DFT results

compound; space group; case; functional; result
monoclinic CuAgP4; P21; temperature: 600, bands: hse06, carriers: holes, doping: 19; AMSET without the carriers' screening of phonons (r²SCAN's bands fitted to HSE06's, with spin-orbit coupling); "μ_p at 600 K from AMSET 155 cm²/(V s); hole drift mobility along the second-best axis at T = 600 K from AMSET 173 cm²/(V s); fraction of hole scattering due to polar phonons in the pure crystal at 600 K 64 %; polar optical phonon scattering rate of holes in the pure crystal at 600 K 12.3 per ps; hole drift mobility μ computed using AMSET at a carrier density of 10¹⁹ cm⁻³ and 600 K 92 cm²/(V s); p-type conductivity at p = 10¹⁹ cm⁻³ and 600 K (AMSET) 147 S/cm"
tetragonal Cu2GaAlTe4; I-4; -; AMSET without the carriers' screening of phonons (r²SCAN's bands fitted to HSE06's, with spin-orbit coupling); "μ_p at 600 K from AMSET 91 cm²/(V s); (S²σ)_max for hole doping (AMSET, T = 600 K) 26.4 μW/(cm K²); AMSET thermopower at 600 K for 10¹⁹ cm⁻³ hole doping 358 μV/K; peak p-type ZT at 600 K with an assumed lattice thermal conductivity 0.89; hole drift mobility along the second-best axis at T = 600 K from AMSET 88 cm²/(V s); polar optical phonon scattering rate of holes in the pure crystal at 600 K 36.4 per ps"